Formula	Space group	Functional	Result
stillwellite-type barium borophosphate	-	r2SCAN meta-GGA	stiffness coefficient c11 147 GPa; stiffness coefficient c12 59.5 GPa; stiffness coefficient c13 40.4 GPa; stiffness coefficient c33 238 GPa; stiffness coefficient c44 36.3 GPa; stiffness coefficient c14 4.2 GPa
Sc4SeS5	#12	r2SCAN meta-GGA	stiffness coefficient c46 -7.5 GPa
Rh6CrV	#187	r2SCAN meta-GGA	stiffness coefficient c11 451 GPa; stiffness coefficient c12 161 GPa; stiffness coefficient c13 149 GPa; stiffness coefficient c33 491 GPa; stiffness coefficient c44 97.9 GPa
Sc4Rh3Au	Pmmm	r2SCAN meta-GGA	stiffness coefficient c44 13.4 GPa; stiffness coefficient c55 51.4 GPa; stiffness coefficient c66 52.5 GPa
In2Ni2Mg	#59	r2SCAN meta-GGA	stiffness coefficient c44 44.3 GPa; stiffness coefficient c55 45.3 GPa; stiffness coefficient c66 32.7 GPa
C13H15ClN2O	#4	r²SCAN+rVV10	stiffness coefficient c11 39.6 GPa; stiffness coefficient c12 9.2 GPa; stiffness coefficient c13 5.9 GPa; stiffness coefficient c22 25.2 GPa; stiffness coefficient c23 5.2 GPa; stiffness coefficient c33 24.0 GPa
C12H10BiBr3N2	#2	r²SCAN+rVV10	stiffness coefficient c11 70.6 GPa; stiffness coefficient c12 39.3 GPa; stiffness coefficient c13 4.3 GPa; stiffness coefficient c22 38.0 GPa; stiffness coefficient c23 5.4 GPa; stiffness coefficient c33 16.5 GPa
Ru2Sb3As	#6	r2SCAN meta-GGA	stiffness coefficient c46 0.2 GPa
Ga2Ag3Mg	#65	r2SCAN meta-GGA	stiffness coefficient c11 109 GPa; stiffness coefficient c12 78.0 GPa; stiffness coefficient c13 68.6 GPa; stiffness coefficient c22 109 GPa; stiffness coefficient c23 64.7 GPa; stiffness coefficient c33 101 GPa
In8RuY2	#123	r2SCAN meta-GGA	stiffness coefficient c11 129 GPa; stiffness coefficient c12 37.3 GPa; stiffness coefficient c13 47.0 GPa; stiffness coefficient c33 122 GPa; stiffness coefficient c44 38.6 GPa; stiffness coefficient c66 35.7 GPa
SnInAgSe4	#74	r²SCAN+rVV10	stiffness coefficient c44 31.1 GPa; stiffness coefficient c55 27.7 GPa; stiffness coefficient c66 8.2 GPa
Al2Ru3Hf	#123	r2SCAN meta-GGA	stiffness coefficient c11 366 GPa; stiffness coefficient c12 133 GPa; stiffness coefficient c13 134 GPa; stiffness coefficient c33 385 GPa; stiffness coefficient c44 90.1 GPa; stiffness coefficient c66 115 GPa